Calculated properties

According to HSE, the (100) facet of tin tungstate (SnWO4) (P2_13) (top layer O, then O, from the bulk band edges) has a surface ionization energy of 7.85 eV.
According to HSE, a (011)-oriented cobalt orthoborate kotoite surface (top layer O, then CoO, from the bulk band edges) has a surface ionization energy of 6.67 eV.